Simulation summary

r2SCAN, quasi-harmonic to first order gives Zr3Ni4Si4 (space group Immm) a r²SCAN orientation-averaged coefficient of linear thermal expansion at 300 K of 8.5 ppm/°C, a r²SCAN mean coefficient of linear thermal expansion (CLTE) between 300 and 1000 K of 9.4 ppm/°C, a thermodynamic Gruneisen parameter γ_th at T = 300 K from the r2SCAN meta-GGA of 1.73 and a r2SCAN thermal pressure coefficient at 300 K of 4.51 MPa/K.

r2SCAN, quasi-harmonic to first order gives Ni3Sb (space group Pm-3m) a r²SCAN orientation-averaged coefficient of linear thermal expansion at 300 K of 14.1 ppm/°C, a r²SCAN mean coefficient of linear thermal expansion (CLTE) between 300 and 1000 K of 14.9 ppm/°C, a thermodynamic Gruneisen parameter γ_th at T = 300 K from the r2SCAN meta-GGA of 2.41 and a r2SCAN thermal pressure coefficient at 300 K of 7.64 MPa/K.